{"compound": "B1 Rb1 S2", "space_group": "R-3c", "system": "holes", "method": "HSE06 + spin-orbit coupling", "highest power factor over relaxation time (300 K) [×10¹⁰ W/(m K² s)]": 5.0, "highest power factor over relaxation time (600 K) [×10¹⁰ W/(m K² s)]": 7.5, "highest power factor over relaxation time (900 K) [×10¹⁰ W/(m K² s)]": 8.5}
{"compound": "Ba2CaMgAl2F14", "space_group": "C2/c", "system": "electrons", "method": "r2SCAN + spin-orbit coupling", "highest power factor over relaxation time (300 K) [×10¹⁰ W/(m K² s)]": 3.0, "highest power factor over relaxation time (600 K) [×10¹⁰ W/(m K² s)]": 8.3, "highest power factor over relaxation time (900 K) [×10¹⁰ W/(m K² s)]": 14}
{"compound": "yttrium carbodiimide", "space_group": "R-3c", "system": "holes", "method": "r2SCAN + spin-orbit coupling", "highest power factor over relaxation time (300 K) [×10¹⁰ W/(m K² s)]": 30, "highest power factor over relaxation time (600 K) [×10¹⁰ W/(m K² s)]": 36, "highest power factor over relaxation time (900 K) [×10¹⁰ W/(m K² s)]": 35}
{"compound": "C4H14O6P2Sn", "space_group": "P21/c", "system": "mobile electrons", "method": "HSE06 + spin-orbit coupling", "highest power factor over relaxation time (300 K) [×10¹⁰ W/(m K² s)]": 9.6, "highest power factor over relaxation time (600 K) [×10¹⁰ W/(m K² s)]": 19, "highest power factor over relaxation time (900 K) [×10¹⁰ W/(m K² s)]": 21}
{"compound": "Ag1 P2 Sc1 Se6", "space_group": "P-31c", "system": "mobile electrons", "method": "r2SCAN + spin-orbit coupling", "highest power factor over relaxation time (300 K) [×10¹⁰ W/(m K² s)]": 14, "highest power factor over relaxation time (600 K) [×10¹⁰ W/(m K² s)]": 20, "highest power factor over relaxation time (900 K) [×10¹⁰ W/(m K² s)]": 20}
{"compound": "C1 F2 Y2", "space_group": "P-3m1", "system": "mobile electrons", "method": "HSE06 + spin-orbit coupling", "highest power factor over relaxation time (300 K) [×10¹⁰ W/(m K² s)]": 12, "highest power factor over relaxation time (600 K) [×10¹⁰ W/(m K² s)]": 34, "highest power factor over relaxation time (900 K) [×10¹⁰ W/(m K² s)]": 61}
{"compound": "As2 Ba2 Ge1", "space_group": "P21/c", "system": "holes", "method": "r2SCAN + spin-orbit coupling", "remark": "The undoped crystal's own electrons and holes change the coefficient by 10 μV/K or more up to 10¹⁸ per cm³ at 600 K and up to 10¹⁹ at 900 K, and the second set's often at heavier doping and lower temperature too. Those values, of which some even have their sign reversed, hang on the gap, and on giving electrons and holes the same relaxation time. r2SCAN usually makes a gap too narrow. HSE06 gives these bands a gap of 0.91 eV", "highest power factor over relaxation time (300 K) [×10¹⁰ W/(m K² s)]": 5.3, "highest power factor over relaxation time (600 K) [×10¹⁰ W/(m K² s)]": 14, "highest power factor over relaxation time (900 K) [×10¹⁰ W/(m K² s)]": 18}
{"compound": "Sn2TeSe6", "space_group": "C2/m", "system": "holes", "method": "r2SCAN + spin-orbit coupling", "remark": "The undoped crystal's own electrons and holes change the coefficient by 10 μV/K or more up to 10¹⁹ per cm³ at 600 K and up to 10²⁰ at 900 K, and the second set's often at heavier doping and lower temperature too. Those values, of which some even have their sign reversed, hang on the gap, and on giving electrons and holes the same relaxation time. r2SCAN usually makes a gap too narrow. HSE06 gives these bands a gap of 0.58 eV", "highest power factor over relaxation time (300 K) [×10¹⁰ W/(m K² s)]": 9.9, "highest power factor over relaxation time (600 K) [×10¹⁰ W/(m K² s)]": 25, "highest power factor over relaxation time (900 K) [×10¹⁰ W/(m K² s)]": 37}
{"compound": "NbSb2", "space_group": "C2/m", "system": "electrons", "method": "HSE06 + spin-orbit coupling", "highest power factor over relaxation time (300 K) [×10¹⁰ W/(m K² s)]": 10, "highest power factor over relaxation time (600 K) [×10¹⁰ W/(m K² s)]": 24, "highest power factor over relaxation time (900 K) [×10¹⁰ W/(m K² s)]": 30}
{"compound": "S3 Tl2 Zr1", "space_group": "P21/m", "system": "holes", "method": "r2SCAN + spin-orbit coupling", "remark": "The undoped crystal's own electrons and holes change the coefficient by 10 μV/K or more up to 10¹⁸ per cm³ at 900 K, and the second set's often at heavier doping and lower temperature too. Those values hang on the gap, and on giving electrons and holes the same relaxation time. r2SCAN usually makes a gap too narrow. HSE06 gives these bands a gap of 1.31 eV", "highest power factor over relaxation time (300 K) [×10¹⁰ W/(m K² s)]": 4.4, "highest power factor over relaxation time (600 K) [×10¹⁰ W/(m K² s)]": 11, "highest power factor over relaxation time (900 K) [×10¹⁰ W/(m K² s)]": 17}
{"compound": "rhombohedral bismuth triiodide", "system": "mobile electrons", "method": "r2SCAN + spin-orbit coupling", "highest power factor over relaxation time (300 K) [×10¹⁰ W/(m K² s)]": 6.1, "highest power factor over relaxation time (600 K) [×10¹⁰ W/(m K² s)]": 13, "highest power factor over relaxation time (900 K) [×10¹⁰ W/(m K² s)]": 18}
{"compound": "defect chalcopyrite zinc gallium selenide", "system": "mobile electrons", "method": "HSE06 + spin-orbit coupling", "highest power factor over relaxation time (300 K) [×10¹⁰ W/(m K² s)]": 2.0, "highest power factor over relaxation time (600 K) [×10¹⁰ W/(m K² s)]": 8.0, "highest power factor over relaxation time (900 K) [×10¹⁰ W/(m K² s)]": 18}
{"compound": "O8 P1 V1 Y2", "space_group": "I-4m2", "system": "holes", "method": "r2SCAN + spin-orbit coupling", "highest power factor over relaxation time (300 K) [×10¹⁰ W/(m K² s)]": 11, "highest power factor over relaxation time (600 K) [×10¹⁰ W/(m K² s)]": 23, "highest power factor over relaxation time (900 K) [×10¹⁰ W/(m K² s)]": 32}
{"compound": "dysprosium oxide", "space_group": "P-3m1", "system": "holes", "method": "DFT-HSE06", "highest power factor over relaxation time (with a coefficient of at least 100 microvolt per K, 300 K) [×10¹⁰ W/(m K² s)]": 12}
{"compound": "In1 La1 Se2", "space_group": "Amm2", "system": "mobile electrons", "method": "HSE06 + spin-orbit coupling", "highest power factor over relaxation time (300 K) [×10¹⁰ W/(m K² s)]": 9.7, "highest power factor over relaxation time (600 K) [×10¹⁰ W/(m K² s)]": 21, "highest power factor over relaxation time (900 K) [×10¹⁰ W/(m K² s)]": 38}
{"compound": "Al2 Mg1 Se2 Te2", "space_group": "C2", "system": "mobile electrons", "method": "r2SCAN + spin-orbit coupling", "highest power factor over relaxation time (with a coefficient of at least 100 microvolt per K, 300 K) [×10¹⁰ W/(m K² s)]": 2.5, "highest power factor over relaxation time (with a coefficient of at least 100 microvolt per K, 600 K) [×10¹⁰ W/(m K² s)]": 8.8, "highest power factor over relaxation time (with a coefficient of at least 100 microvolt per K, 900 K) [×10¹⁰ W/(m K² s)]": 43}
{"compound": "Al1 O2 Tl1", "space_group": "Fd-3m", "system": "mobile electrons", "method": "HSE06 + spin-orbit coupling", "highest power factor over relaxation time (with a coefficient of at least 100 microvolt per K, 300 K) [×10¹⁰ W/(m K² s)]": 2.6}
{"compound": "fluorite-type strontium chloride", "system": "mobile electrons", "method": "HSE06 + spin-orbit coupling", "highest power factor over relaxation time (300 K) [×10¹⁰ W/(m K² s)]": 10, "highest power factor over relaxation time (600 K) [×10¹⁰ W/(m K² s)]": 33, "highest power factor over relaxation time (900 K) [×10¹⁰ W/(m K² s)]": 59}
{"compound": "B2 C1 S1", "space_group": "I-42d", "system": "holes", "method": "HSE06 + spin-orbit coupling", "highest power factor over relaxation time (with a coefficient of at least 100 microvolt per K, 600 K) [×10¹⁰ W/(m K² s)]": 26}
{"compound": "chalcopyrite zinc germanium phosphide", "space_group": "I-42d", "system": "holes", "method": "HSE06 + spin-orbit coupling", "highest power factor over relaxation time (300 K) [×10¹⁰ W/(m K² s)]": 14, "highest power factor over relaxation time (600 K) [×10¹⁰ W/(m K² s)]": 42, "highest power factor over relaxation time (900 K) [×10¹⁰ W/(m K² s)]": 76}
{"compound": "Ag1 Ca1 O9 P3", "space_group": "P-1", "system": "mobile electrons", "method": "HSE06 + spin-orbit coupling", "highest power factor over relaxation time (300 K) [×10¹⁰ W/(m K² s)]": 3.2, "highest power factor over relaxation time (600 K) [×10¹⁰ W/(m K² s)]": 8.6, "highest power factor over relaxation time (900 K) [×10¹⁰ W/(m K² s)]": 15}
{"compound": "Hg1 Rb2 Sn1 Te4", "space_group": "I-42m", "system": "mobile electrons", "method": "HSE06 + spin-orbit coupling", "highest power factor over relaxation time (with a coefficient of at least 100 microvolt per K, 300 K) [×10¹⁰ W/(m K² s)]": 2.1, "highest power factor over relaxation time (with a coefficient of at least 100 microvolt per K, 600 K) [×10¹⁰ W/(m K² s)]": 5.9, "highest power factor over relaxation time (with a coefficient of at least 100 microvolt per K, 900 K) [×10¹⁰ W/(m K² s)]": 25}
{"compound": "IOF3", "space_group": "P212121", "system": "electrons", "method": "r2SCAN + spin-orbit coupling", "highest power factor over relaxation time (900 K) [×10¹⁰ W/(m K² s)]": 15}
{"compound": "Ca1 P2", "space_group": "P21/c", "system": "mobile electrons", "method": "HSE06 + spin-orbit coupling", "highest power factor over relaxation time (with a coefficient of at least 100 microvolt per K, 300 K) [×10¹⁰ W/(m K² s)]": 10}
{"compound": "Cu1 Ge1 In1 Se4", "space_group": "I-4", "system": "holes", "method": "r2SCAN + spin-orbit coupling", "remark": "The undoped crystal's own electrons and holes change the coefficient by 10 μV/K or more up to 10¹⁸ per cm³ at 900 K, and the second set's often at heavier doping and lower temperature too. Those values hang on the gap, and on giving electrons and holes the same relaxation time. r2SCAN usually makes a gap too narrow. HSE06 gives these bands a gap of 1.64 eV", "highest power factor over relaxation time (300 K) [×10¹⁰ W/(m K² s)]": 17, "highest power factor over relaxation time (600 K) [×10¹⁰ W/(m K² s)]": 41, "highest power factor over relaxation time (900 K) [×10¹⁰ W/(m K² s)]": 52}
{"compound": "CuIn2AsTe2", "space_group": "I-4m2", "system": "electrons", "method": "HSE06 + spin-orbit coupling", "highest power factor over relaxation time (600 K) [×10¹⁰ W/(m K² s)]": 7.0, "highest power factor over relaxation time (900 K) [×10¹⁰ W/(m K² s)]": 21}
{"compound": "rock-salt cesium fluoride", "space_group": "Fm-3m", "system": "mobile electrons", "method": "r2SCAN + spin-orbit coupling", "highest power factor over relaxation time (300 K) [×10¹⁰ W/(m K² s)]": 12, "highest power factor over relaxation time (600 K) [×10¹⁰ W/(m K² s)]": 36, "highest power factor over relaxation time (900 K) [×10¹⁰ W/(m K² s)]": 67}
{"compound": "In3GaN4", "space_group": "Cm", "system": "holes", "method": "r2SCAN + spin-orbit coupling", "remark": "The undoped crystal's own electrons and holes change the coefficient by 10 μV/K or more up to 10¹⁹ per cm³ at 600 K and up to 10²⁰ at 900 K, and the second set's often at heavier doping and lower temperature too. Those values, of which some even have their sign reversed, hang on the gap, and on giving electrons and holes the same relaxation time. r2SCAN usually makes a gap too narrow. HSE06 gives these bands a gap of 1.02 eV", "highest power factor over relaxation time (300 K) [×10¹⁰ W/(m K² s)]": 12, "highest power factor over relaxation time (600 K) [×10¹⁰ W/(m K² s)]": 35, "highest power factor over relaxation time (900 K) [×10¹⁰ W/(m K² s)]": 58}
{"compound": "titanium(IV) iodate", "space_group": "P-1", "system": "mobile electrons", "method": "HSE06 + spin-orbit coupling", "highest power factor over relaxation time (300 K) [×10¹⁰ W/(m K² s)]": 4.8, "highest power factor over relaxation time (600 K) [×10¹⁰ W/(m K² s)]": 14, "highest power factor over relaxation time (900 K) [×10¹⁰ W/(m K² s)]": 20}
{"compound": "CaGa2O4", "space_group": "Pna21", "system": "electrons", "method": "HSE06 + spin-orbit coupling", "highest power factor over relaxation time (300 K) [×10¹⁰ W/(m K² s)]": 2.5, "highest power factor over relaxation time (600 K) [×10¹⁰ W/(m K² s)]": 7.0, "highest power factor over relaxation time (900 K) [×10¹⁰ W/(m K² s)]": 13}
{"compound": "MoSeS", "space_group": "P-6m2", "system": "electrons", "method": "HSE06 + spin-orbit coupling", "highest power factor over relaxation time (300 K) [×10¹⁰ W/(m K² s)]": 8.7, "highest power factor over relaxation time (600 K) [×10¹⁰ W/(m K² s)]": 16, "highest power factor over relaxation time (900 K) [×10¹⁰ W/(m K² s)]": 23}
{"compound": "Cu2 Se2 Te1 Zr1", "space_group": "C2/m", "system": "mobile electrons", "method": "r2SCAN + spin-orbit coupling", "remark": "The undoped crystal's own electrons and holes change the coefficient by 10 μV/K or more up to 10¹⁸ per cm³ at 300 K, up to 10¹⁹ at 600 K and up to 10²⁰ at 900 K, and the second set's often at heavier doping and lower temperature too. Those values, of which some even have their sign reversed, hang on the gap, and on giving electrons and holes the same relaxation time. r2SCAN usually makes a gap too narrow. HSE06 gives these bands a gap of 0.57 eV", "highest power factor over relaxation time (300 K) [×10¹⁰ W/(m K² s)]": 5.9, "highest power factor over relaxation time (600 K) [×10¹⁰ W/(m K² s)]": 15, "highest power factor over relaxation time (900 K) [×10¹⁰ W/(m K² s)]": 19}